compound	symmetry	functional	remark	result
HfV2Ag2	Cmcm	MACE-MPA-0 (machine-learned potential)	-	G_Hill 26.78 GPa; modulus of elasticity (Hill average) 73.44 GPa; maximum zone-centre phonon frequency ω_max of the modelled cell 218.4 cm^-1; VRH Poisson's ratio 0.371; longitudinal sound velocity vl (polycrystalline) 3.668 km/s; transverse sound velocity vt of the polycrystalline aggregate 1.659 km/s
Cd2MgSe2Te	Immm	SevenNet-0 (machine-learned potential)	without LO-TO splitting	highest Γ-point phonon frequency 179 cm^-1